DFT results

crystal  space group  method  unit cell volume [Å³]  number of atoms in the cell
NaGaTe2  I4/mcm  PBEsol  441.9  16